Calculated properties

We ran r2SCAN meta-GGA on Ir-193 Moessbauer spectrometry of Ga1 Ir1 Zn2 (space group P6$_3$/mmc, hexagonal) and found that its Ir isomer shift relative to Ir metal is 0.35 mm/s.